Calculated properties

## LiMnC₂O₆ (P-1)
r²SCAN+U results
constant-volume heat capacity at 50 K: 14 J/(mol K)
constant-volume heat capacity at 100 K: 57 J/(mol K)
constant-volume heat capacity at 200 K: 117 J/(mol K)
constant-volume heat capacity at 298 K: 152 J/(mol K)
constant-volume heat capacity at 600 K: 205 J/(mol K)
constant-volume heat capacity at 1000 K: 230 J/(mol K)